Simulation summary

Task: estimate the LDA result for C20H20S2 (space group P-1) (remark: doubtful).
Answer: reciprocal of the direction-averaged inverse hole effective mass 8.378 m₀

Q: What does LDA give for GaCuSeS (space group Cc)?
A: The reciprocal of the direction-averaged inverse hole effective mass is 0.223 m₀, the shear modulus (VRH average) is 36.06 GPa, the Hill-averaged Young's modulus is 95.14 GPa, the frequency of the highest optical mode at Γ in the computed cell is 355.5 cm-1, the mixing energy relative to CuGaSe2 and CuGaS2 in the I-42d structure is 3.403 meV/atom and the Poisson's ratio (Voigt–Reuss–Hill average) is 0.319.

Task: estimate the PBEsol result for BeMnS2 (space group I-42d).
Answer: reciprocal of the direction-averaged inverse hole effective mass 1.358 m₀, max. atomic spin moment m_s 3.920 μB and median optical excitation energy 4.967 eV

Q: What does PBEsol give for ScSr2SbO6 (space group R-3) (remark: doubtful)?
A: The reciprocal of the direction-averaged inverse hole effective mass is 2.292 m₀.

Q: What does MS0 give for Ga3InS4 (space group R3m) (pressure: 8 GPa)?
A: The reciprocal of the direction-averaged inverse hole effective mass is 0.386 m₀.

Q: What does r2SCAN give for Sr4Zr3O10 (space group I4/mmm) (+2% uniaxial strain along [100])?
A: The reciprocal of the direction-averaged inverse hole effective mass is 1.462 m₀, the elastic strain energy is 4.584 meV/atom and the applied uniaxial stress (σ > 0 for tension) is 5.006 GPa.

Q: What does r²SCAN+rVV10 give for CoKTe2 (space group R3m) (remark: doubtful)?
A: The reciprocal of the direction-averaged inverse hole effective mass is 0.553 m₀.

Q: What does GFN1-xTB (tight binding) give for SnGe4Si7 (space group Cm) (remark: doubtful: the gap is so narrow that the bands may be inverted)?
A: The reciprocal of the direction-averaged inverse hole effective mass is 0.246 m₀.